First-principles data

## Fe-Pd-Ag compound FePd$_6$Ag$_3$ (space group P2$_1$/m)
DFT (r2SCAN) results
energy above the convex hull: 18 meV/atom
E$_{coh}$: 3.88 eV per atom
D(E$_F$): 0.50 per eV per atom
bare Sommerfeld coefficient: 11.8 mJ/(mol K²)
crystal density: 10.97 g/cm^3

## Ti-Ta-Nb compound TiTaNb (space group Fmm2)
DFT (r2SCAN) results
energy above the convex hull: 46 meV/atom
E$_{coh}$: 6.32 eV per atom
D(E$_F$): 1.38 per eV per atom
bare Sommerfeld coefficient: 9.78 mJ/(mol K²)
crystal density: 10.01 g/cm^3
formation energy with SOC: 0.040 eV per atom

## Mo$_4$GaGeC$_2$ (space group P-6m2)
DFT (r2SCAN) results
energy above the convex hull: 72 meV/atom
E$_{coh}$: 5.65 eV per atom
D(E$_F$): 0.51 per eV per atom
bare Sommerfeld coefficient: 9.60 mJ/(mol K²)
crystal density: 8.60 g/cm^3

## V$_2$Ti$_4$C$_3$N$_3$ (space group P3m1)
PBEsol+DMFT results
linear specific heat coefficient γ: 37.45 mJ/(mol K²)

## Ni-Cu compound Ni$_3$Cu$_2$ (space group R-3m), at 8 GPa
PBEsol+DMFT results
linear specific heat coefficient γ: 47.310 mJ/(mol K²)

## Pt7Pd2 (space group P-31m), (0001) surface, 6.8 Å film
PBEsol+DMFT results
linear specific heat coefficient γ: 61.047 mJ/(mol K²)

## silver aluminum telluride (AgAlTe$_2$) (space group I-42d)
r2SCAN+rVV10, harmonic results
high-to-low edge ratio of the lowest-lying vibrational band gap at the r2SCAN level (1 if no gap opens): 1.91
phonon zero-point energy computed with the r2SCAN functional: 26.9 meV/atom
phonon entropy at 298 K calculated with r2SCAN: 166.4 J/(mol K)

## tetragonal TmAgTe₂
r2SCAN+rVV10 results
heat capacity C$_v$ at 50 K: 56.8 J/(mol K)
heat capacity C$_v$ at 100 K: 84.4 J/(mol K)
heat capacity C$_v$ at 200 K: 95.6 J/(mol K)
heat capacity C$_v$ at 298 K: 97.6 J/(mol K)
heat capacity C$_v$ at 600 K: 99.2 J/(mol K)
heat capacity C$_v$ at 1000 K: 99.6 J/(mol K)